Computed values

potassium neptunium hafnium oxide (K2NpHfO6) in #225 by r²SCAN+U => electron occupation of the 3p subshell per potassium atom 6.0, occupied K 3p band centre relative to the VBM -11.32 eV, electron occupation of the 6d subshell per neptunium atom 1.7, occupied Np 6d band centre relative to the VBM -2.89 eV, electron occupation of the 5f subshell per neptunium atom 3.5, occupied Np 5f band centre relative to the VBM -1.35 eV
yttrium iron gold carbide (Y2FeAuC) in #123 by r2SCAN meta-GGA => distance between the nearest iron and carbon atoms 1.87 Å, distance between the nearest yttrium and carbon atoms 2.49 Å, distance between the nearest yttrium and gold atoms 3.11 Å
La5Ru2Pd in I4/mcm by r2SCAN meta-GGA => lightness (L*) 82, a* -1, b* value 4, metric chroma C*_ab 4
platinum manganese silicide (Pt2MnSi) in #63 by r2SCAN meta-GGA => V_zz(Mn) 2.41 ×10²¹ V/m², η_Q(Mn) 0.35, Mn NQCC (absolute value) 19.2 MHz, maximum manganese nuclear quadrupole resonance (NQR) frequency 5.64 MHz, V_zz(Si) -2.82 ×10²¹ V/m², η_Q(Si) 0.30
strontium copper scandium sulfide (SrCuScS3) in #63, point defect Zr_{Sc}, at the defect's most favorable μ limit by r²SCAN with HSE06 band edges (remark: further charges may be stable) => formation energy (E_F = E_g/2) -0.14 eV
Ta7Nb2Rh2 in P-1 by r2SCAN meta-GGA => Bader partial charge averaged over Ta sites 0.31 e, Bader partial charge averaged over Nb sites 0.27 e, Bader partial charge averaged over Rh sites -1.37 e
potassium palladium fluoride (KPdF6) in #166 by r2SCAN meta-GGA => reflectance dip wavelength 570 nm, reflectance at the dip 3 %
Ca4Mg3In in R-3m by r2SCAN meta-GGA => distance between the nearest calcium and indium atoms 3.33 Å, distance between the nearest calcium and magnesium atoms 3.34 Å
potassium calcium actinium selenide (KCa2AcSe4) in #10 by r²SCAN+rVV10 => m*_DOS (electrons) 0.69 m₀, CB effective density of states at 300 K 1.4e+19 cm⁻³, energy distance from the lowest conduction band to the next 1.61 eV, effective hole mass 0.91 m₀, density of states effective mass of holes 0.98 m₀, effective valence band density of states (300 K) 2.4e+19 cm⁻³
Ge4F4I3Br in #8 by r²SCAN+rVV10 => calculated energy gap 2.69 eV
melt-quenched amorphous Ta28.57O71.43, point defect Re_{Ta}, site-to-site average by HSE06 hybrid DFT (remark: this method failed its lab check; a learned potential made the glass) => (-/2-) charge transition level above the VBM 4.33 eV, (-/2-) charge transition level below the CBM 0.56 eV, (2+/0) charge transition level above the VBM 2.66 eV, (2+/0) charge transition level below the CBM 2.22 eV
PdCuGa2 in P4/mmm by r2SCAN meta-GGA => Fermi-level DOS projected onto Pd 4d orbitals (per eV per Pd atom) 0.15, Fermi-level DOS projected onto Cu 3d orbitals (per eV per Cu atom) 0.12, Fermi-level DOS projected onto Ga 4s orbitals (per eV per Ga atom) 0.093, Fermi-level DOS projected onto Ga 4p orbitals (per eV per Ga atom) 0.26
Hf2Zr2CN3 in #164 by r2SCAN meta-GGA => bulk resistivity at room temperature 24.6 uOhm cm
lead titanium oxide (Pb15TiO17) in #25 by r²SCAN+rVV10 => lattice vibrational free energy at 50 K 43 meV per atom, lattice vibrational free energy at 100 K 38 meV per atom, lattice vibrational free energy at 200 K 19 meV per atom, lattice vibrational free energy at 600 K -137 meV per atom, lattice vibrational free energy at 1000 K -364 meV per atom
Gd2S3 in Pnma by r2SCAN meta-GGA => average QTAIM atomic volume of Gd 16.4 Å3, average QTAIM atomic volume of S 26.2 Å3
Nb3Se2 in I4/mmm, sheet, 3 layers by r²SCAN+D3(BJ) (remark: doubtful) => cleavage energy 0.65 J m⁻²
Mo-Ir-Rh-Ga compound MoIr4Rh2Ga in #123 by HSE06 hybrid DFT => elastic tensor component C33 514.9 GPa, elastic tensor component C44 242.5 GPa, highest phonon frequency at q = 0 for the cell used in the calculation 223.7 cm⁻¹, mixing energy relative to MoRh6Ga and MoIr6Ga in the P4/mmm structure -11.23 meV per atom, Poisson's ratio from the Hill-averaged bulk and shear moduli 0.258, v_L (polycrystal) 5.799 km s⁻¹
chalcopyrite copper gallium telluride, point defect Cu_{i}, at the defect's most favorable μ limit by r²SCAN+rVV10 with HSE06 band edges => formation energy at the VBM for charge state +1 0.83 eV, formation energy at the VBM for charge state 0 2.05 eV, formation energy at the VBM for charge state -1 3.28 eV, formation energy at the VBM for charge state -3 6.86 eV
PbMg4Te3Se2 in #12 by r2SCAN meta-GGA => lowest Γ-point phonon frequency excluding acoustic modes (imaginary reported as negative) 53.22 cm⁻¹
Zn4SeTe2S in #8 by DFT (PBEsol) => atomic volume 24.2 Å3/atom
calcium cadmium zinc oxide (Ca2Cd3ZnO6) in #5 by DFT (PBEsol) => atomic volume 19.1 Å3/atom
Cd(NO3)(OH)·H2O in #61 by r²SCAN+rVV10 => electron effective mass m_e* along the c direction 2.8 m₀, electron effective mass along [100] 7.3 m₀, electron effective mass m_e* along the b direction 7.7 m₀
La6Al2ON in #225 by r²SCAN+rVV10 (remark: metallic, and in good metals electrons carry most of the heat) => ratio of bulk modulus to shear modulus 1.61, longitudinal sound velocity v_L 4.70 km s⁻¹, transverse speed of sound 2.74 km s⁻¹, average sound velocity 3.04 km s⁻¹, Debye temperature 307 K, minimum lattice thermal conductivity 0.65 W m-1 K-1
barium copper fluoride (Ba4Cu6F19) in #197 by r2SCAN meta-GGA => μ_0M 0.14 T, spin polarization P at the Fermi energy -100 %
Hf2ON2 in P1 by r²SCAN+SOC => valence-band spin splitting 0.00 meV, valence-band spin-splitting coefficient α 0.11 eV Å, magnitude of the conduction-band spin splitting 0.00 meV, spin-splitting parameter α of the conduction band 0.05 eV Å
Li2Co(PO4)F in #62 by r²SCAN+U => energy offset ΔE to the next same-spin valence band 0.00 eV
Sc-Cu-Al compound ScCu6Al in #200 by r2SCAN meta-GGA => V_zz(Sc) 0.00 ×10²¹ V/m², V_zz(Cu) -4.88 ×10²¹ V/m², η_Q(Cu) 0.79, Cu NQCC (absolute value) 26.0 MHz, maximum copper nuclear quadrupole resonance (NQR) frequency 14.3 MHz, V_zz(Al) 0.00 ×10²¹ V/m²
K3BAs2 in #15, point defect Si_{B}, at the defect's most favorable μ limit by r²SCAN+rVV10 with HSE06 band edges => formation energy at the VBM for charge state +1 1.08 eV, formation energy at the VBM for charge state 0 1.51 eV, formation energy at the VBM for charge state -1 2.79 eV, formation energy at the VBM for charge state -2 5.47 eV
Pd-Zn-Ga-Sn compound Pd4Zn2GaSn in #123 by r2SCAN meta-GGA => lightness (L*) 72, a* 19, b* value 7, metric chroma C*_ab 21
vertical Mo0.25W0.75S2/SnS heterostructure of monolayers by r²SCAN+rVV10 => binding energy E_b 19.17 meV Å⁻², van der Waals gap 3.338 Å, interface dipole Δ 0.096 eV
platinum zinc silicide (Pt2ZnSi2) in #12 by r2SCAN meta-GGA => formation energy -0.54 eV atom⁻¹
Ba4CuRe2O12 in C2/m by r²SCAN+U => Cu local moment 0.73 μ_B